Al4Ir3Mn [Pmmm] was studied in DFT (r2SCAN), where its Mn 3d projected DOS at the Fermi level (states/eV per Mn atom) equals 0.93, its Ir 5d projected DOS at the Fermi level (states/eV per Ir atom) equals 0.29 and its Al 3p projected DOS at the Fermi level (states/eV per Al atom) equals 0.12.
BaAgGe [Pmma] was studied in DFT (r2SCAN), where its zz component of the Ba electric-field-gradient tensor in its principal axis system equals -4.14 ×10²¹ V/m², its electric field gradient asymmetry η at the barium nucleus equals 0.66, its abs(CQ) for Ba equals 23.6 MHz, its highest nuclear quadrupole resonance frequency of barium equals 12.6 MHz, its zz component of the Ag electric-field-gradient tensor in its principal axis system equals 13.8 ×10²¹ V/m² and its electric field gradient asymmetry η at the silver nucleus equals 0.82.
Fr2Li2GeO4 [P-1] was studied in DFT (r2SCAN), where its energy above the convex hull equals 0.0 meV atom⁻¹, its ρ equals 6.23 g/cm^3 and its formation enthalpy with spin-orbit coupling equals -1.926 eV atom⁻¹.
Within r2SCAN+rVV10, FeTb6Sb2(0001) surface [P-62m] (outermost layer Tb3Fe, subsurface Tb3Sb2) is found to have a work function φ of 3.05 eV.
Cr2NiS4(30-1) surface [C2/m] (outermost layer 2 S, subsurface NiCr2) was studied in DFT (r2SCAN), where its isotropic surface stress f (tensile positive) equals 1.1 N/m.
Within DFT (r2SCAN), Hf on Ge's site next to a vacancy of O in α-quartz GeO2 [P3121] is found to have a (0/+2) transition level above the valence band of 2.40 eV.
RbCuAl(PO4)2 [P21/c] was studied in r2SCAN shifted to the HSE06 gap, where its n (λ = 589 nm, E at 37° to c) equals 1.61, its index of refraction for b-polarized light (589 nm) equals 1.63 and its n (λ = 589 nm, E at 27° to a) equals 1.65.
AgBa2Sb [Fm-3m] was studied in r2SCAN+rVV10 with HSE06 band edges, where its p-type Fermi-level pinning energy relative to the valence band maximum equals 0.41 eV and its n-type pinning energy below the conduction band minimum equals -0.12 eV.
Within DFT (r2SCAN), In3Ir2Sr3 [Cmcm] is found to have a calculated E_gap with SO coupling of 0.00 eV.
Sn3Cd5 [P4/mmm] (on the lattice of In5Sn3) was studied in DFT (r2SCAN), where its average nearest-neighbour interatomic distance equals 3.241 Å and its average distance from the Cd site to its 12 nearest neighbors equals 3.351 Å.
Within DFT (r2SCAN), NiFe3N(111) surface [Pm-3m] (outermost layer a half layer of N, subsurface Fe3Ni) is found to have an out-of-plane displacement of outer nitrogen atoms (positive away from the slab centre) of 0.05 Å.
ZnInGaSe4 [I-4] was studied in hybrid DFT (HSE06), where its ε∞ equals 6.61, its refr. index equals 2.57, its optical birefringence equals 0.008, its optical reflectivity at photon energies below Eg equals 0.194 and its electronic polarizability equals 27.4 Å³ per formula unit.